[PBEsol+DMFT] YMn2In in R3m: Sommerfeld parameter γ = 18.352 mJ/(mol K²)